Simulation summary

CaTi(PO4)2 [C2/m], holes by HSE06 + spin-orbit coupling => 600 K Seebeck coefficient when doped to 1e+18 carriers per cubic centimeter 780 μV/K, 600 K Seebeck coefficient when doped to 1e+19 carriers per cubic centimeter 581 μV/K, 600 K Seebeck coefficient when doped to 1e+20 carriers per cubic centimeter 383 μV/K, 600 K Seebeck coefficient when doped to 1e+21 carriers per cubic centimeter 184 μV/K
KVHSe2O7 [P21/m] by r2SCAN+U => elastic stiffness C44 32.8 GPa, elastic stiffness C55 13.1 GPa, elastic stiffness C66 31.2 GPa, elastic stiffness C15 5.9 GPa, elastic stiffness C25 2.0 GPa, elastic stiffness C35 13.1 GPa
Ti3Pt5 [Ibam] by r2SCAN => elastic stiffness C11 370 GPa, elastic stiffness C12 137 GPa, elastic stiffness C13 183 GPa, elastic stiffness C22 356 GPa, elastic stiffness C23 174 GPa, elastic stiffness C33 278 GPa
monoclinic AgAlSe2O8 [#12] by r2SCAN shifted to the HSE06 gap => long-wavelength index of refraction 1.76, optical permittivity ε_opt 3.11, refractive index n (λ = 589 nm) 1.79, birefringence Δn at long wavelengths 0.053, optical anisotropy Δn (589 nm) 0.056, V-number 47
tetragonal TaTl2KSe4 [#121], neutral thallium-on-potassium antisite, supercell size: 32 atoms by PBE0-1/3 => calculated largest E_g near the Fermi energy 4.046 eV, calculated HOMO-LUMO energy gap ΔE_HL 4.046 eV
trigonal Cd7MgO8 [#156], lithium incorporated on the cadmium sublattice, 1b site (1/3, 2/3, 0.49) by r2SCAN with HSE06 band edges => (0/-) level relative to the valence band maximum 0.44 eV, (0/-) level's depth below the conduction band minimum 1.02 eV
tetragonal Bi2Cu2Ba [#129] by r2SCAN+rVV10 => unscreened intraband plasma energy 4.37 eV, minimum unscreened ħω_p over polarizations 2.25 eV, energy of the lowest-lying plasmon 11.45 eV, solar absorptance α_s (opaque) 48 %, fraction of daylight transmitted by a 10-nm-thick film 26 %, spectral extent of optical hyperbolicity 0.06 eV
triclinic Ba8Al10O41B12 [#2], nitrogen incorporated on the oxygen sublattice, Wyckoff site 2i, x = 0.2, y = 0.85, z = 0.33 by DD-RSH-CAM => (0/-) level relative to the valence band maximum 4.63 eV, (0/-) level's depth below the conduction band minimum 4.01 eV
rocksalt palladium hydride(100) slab, top layer PdH, then PdH by r2SCAN => vertical relaxation of surface palladium (negative towards the centre of the slab) -0.06 Å, vertical relaxation of surface hydrogen (negative towards the centre of the slab) 0.04 Å
orthorhombic GaScY2N4 [#47], lattice fixed to that of Y2ScInN4 by HSE06 (remark: without LO-TO splitting) => highest Γ-point phonon frequency 619 1/cm
SrY2GeN4 [Cmcm], electrons by r2SCAN + spin-orbit coupling => maximum PF/τ at 300 K with a Seebeck coefficient of at least 100 μV/K in magnitude 3.7 ×10¹⁰ W/(m K² s), maximum PF/τ at 600 K with a Seebeck coefficient of at least 100 μV/K in magnitude 12 ×10¹⁰ W/(m K² s), maximum PF/τ at 900 K with a Seebeck coefficient of at least 100 μV/K in magnitude 27 ×10¹⁰ W/(m K² s)
rhombohedral OsTi4La5O18 [#146] by r2SCAN+U => volume 13 A^3/atom
cubic mercury chromite [#227] by r2SCAN + spin-orbit coupling => Hg orbital moment for magnetization along the a axis -0.002 Bohr magnetons, Cr orbital moment for magnetization along the a axis -0.028 Bohr magnetons
trigonal AlSiSe3 [#162], mobile holes (h⁺) by r2SCAN + spin-orbit coupling => 600 K Seebeck coefficient when doped to 1e+18 carriers per cubic centimeter 730 μV/K, 600 K Seebeck coefficient when doped to 1e+19 carriers per cubic centimeter 531 μV/K, 600 K Seebeck coefficient when doped to 1e+20 carriers per cubic centimeter 332 μV/K, 600 K Seebeck coefficient when doped to 1e+21 carriers per cubic centimeter 132 μV/K
monoclinic yttrium dicarbide [#12] by r2SCAN => CIELAB lightness L* 67, a* coordinate in CIELAB color space 1, CIELAB b* (+ yellow, − blue) 2, C* 2
trigonal Mo2TiSe4S2 [#156] by r2SCAN+rVV10 => average QTAIM atomic volume of Ti 9.0 Å³, average QTAIM atomic volume of Mo 13.8 Å³, average QTAIM atomic volume of Se 24.6 Å³, average QTAIM atomic volume of S 25.7 Å³